First-principles data

We ran DFT (PBE) on Mg4Cd3O7 in R-3m and found that its volume of the conventional unit cell (hexagonal axes) is 474.7 Å³, its number of atoms in the cell is 42 and its volume per atom is 11.30 Å³.

We ran HSE06 hybrid DFT on HgFe2O4 in Fd-3m and found that its volume of the conventional unit cell (Z = 8) is 677.0 Å³.

We ran SCAN on V6IrGa in Pm-3, No. 200 and found that its volume of the conventional unit cell is 105.6 Å³ and its number of formula units Z is 1.

When BaPt2O4 in C2/m, No. 12 is calculated with r²SCAN+rVV10, the volume of the conventional unit cell is 441.0 Å³, the number of formula units Z is 4 and the volume per atom is 15.75 Å³.

When In2Ga3As4Bi in I-4m2, No. 119 is calculated with DFT (PBEsol), the volume of the conventional unit cell (20 atoms) is 529.4 Å³.

When Y3W2SbO12 in P2, No. 3 is calculated with r2SCAN meta-GGA, the volume of the conventional unit cell is 455.0 Å³ and the number of atoms in the cell is 36.

When Rh8Sn in I4/mmm, No. 139 is calculated with r2SCAN meta-GGA, the volume of the conventional unit cell (Z = 2) is 258.4 Å³.

We ran MS2 on Sc2BiAlO6 in R3, No. 146 and found that its volume of the conventional unit cell (hexagonal axes) is 347.2 Å³ and its number of formula units Z is 3.

We ran HSE06 hybrid DFT on Y3ScO6 in R-3, No. 148 and found that its volume of the conventional unit cell (hexagonal axes) is 842.1 Å³ and its number of formula units Z is 6.

When SnTiO3 in Amm2, No. 38 is calculated with DFT-LDA, the volume of the conventional unit cell is 120.1 Å³, the number of formula units Z is 2 and the volume per atom is 12.01 Å³.

When Zn in R-3m is calculated with SevenNet-l3i5 (machine-learned potential), the volume of the conventional unit cell (hexagonal axes) is 45.43 Å³, the number of atoms in the cell is 3 and the volume per atom is 15.14 Å³.

We ran rigid-ion Morse (force field) on MgZnO2 in Cm, No. 8 and found that its volume of the conventional unit cell is 222.9 Å³ and its number of formula units Z is 6.

When RhIr5Ga6 in Cmmm is calculated with r2SCAN meta-GGA, the volume of the conventional unit cell (24 atoms) is 331.4 Å³ and the volume per atom is 13.81 Å³.

When Zr2BiSb3 in Fmm2, No. 42 is calculated with MACE-MPA-0 (machine-learned potential), the volume of the conventional unit cell is 604.6 Å³ and the number of formula units Z is 4.

When Mg3YLu2Ir2Au in Amm2, No. 38 is calculated with PET-OMat-S (machine-learned potential), the volume of the conventional unit cell is 373.4 Å³ and the number of atoms in the cell is 18.

When stannite copper zinc germanium selenide in I-42m, No. 121 is calculated with optB86b-vdW, the volume of the conventional unit cell is 353.8 Å³ and the number of atoms in the cell is 16.

When BaSrCo4P8 in P4/mmm, No. 123 is calculated with DFT (PBEsol), the volume of the conventional unit cell is 231.1 Å³ and the number of atoms in the cell is 14.

When MgZn2O3 in Pmm2, No. 25 is calculated with DFT (PBEsol), the volume of the conventional unit cell is 141.6 Å³ and the number of atoms in the cell is 12.

When Na2HfWO6 in R-3, No. 148 is calculated with r2SCAN meta-GGA, the volume of the conventional unit cell (hexagonal axes, Z = 3) is 359.1 Å³.

When TaSiGe2 in P-4m2 is calculated with DFT (PBEsol), the volume of the conventional unit cell (Z = 4) is 368.2 Å³.

We ran PET-OMat-S (machine-learned potential) on IrRu2Ni in P-6m2, No. 187 and found that its volume of the conventional unit cell (Z = 1) is 53.53 Å³ and its volume per atom is 13.38 Å³.

When BaRu2Sb2 in I4/mmm is calculated with r2SCAN meta-GGA, the volume of the conventional unit cell is 246.3 Å³ and the number of atoms in the cell is 10.

When Na3AsF6 in P21/c is calculated with r2SCAN meta-GGA, the volume of the conventional unit cell (20 atoms) is 262.4 Å³.

We ran r2SCAN meta-GGA on Al6N3P2As in Pmm2, No. 25 and found that its volume of the conventional unit cell is 149.0 Å³ and its number of atoms in the cell is 12.